DFT-r2SCAN gives K2Ir3O9 (I23) an energy above hull of 0.0 meV/atom, a cohesive energy of 4.58 eV/atom, a states at Fermi level of 0.23 per eV per atom, an unenhanced Sommerfeld coefficient of 7.6 mJ/(mol K²), a density of 6.41 g/cm³ and a formation energy with spin-orbit coupling of -1.127 eV/atom.
r²SCAN+U predicts that SrCo6O11 (P6_3/mmc) has a vibrational entropy (50 K) of 9 J/(mol K), a vibrational entropy (100 K) of 49 J/(mol K), a vibrational entropy (200 K) of 155 J/(mol K), a vibrational entropy (298 K) of 265 J/(mol K), a vibrational entropy (600 K) of 520 J/(mol K) and a vibrational entropy (1000 K) of 736 J/(mol K).
DFT-r2SCAN predicts that Pd2Si (Pnma) has an isochoric heat capacity (50 K) of 20.4 J/(mol K), an isochoric heat capacity (100 K) of 43.5 J/(mol K), an isochoric heat capacity (200 K) of 62.7 J/(mol K), an isochoric heat capacity (298 K) of 68.7 J/(mol K), an isochoric heat capacity (600 K) of 73.2 J/(mol K) and an isochoric heat capacity (1000 K) of 74.1 J/(mol K).
PBEsol+DMFT gives Co2Pd3Ni4 (C2/m) an electronic heat capacity coefficient γ of 265.32 mJ/(mol K²).